Within MACE-MPA-0 (machine-learned potential), Ti4CoNi3Si4 in Pm is found to have a unit cell volume of 158.7 Å³ and a number of formula units Z of 1.